{"compound": "aluminum arsenate", "space_group": "P2/c, #13", "method": "DFT (LDA)", "heat of formation [eV/atom]": -2.22, "observed": "AlAsO4 (P3121): formation enthalpy = -1431.1 kJ/mol (298.15 K)"}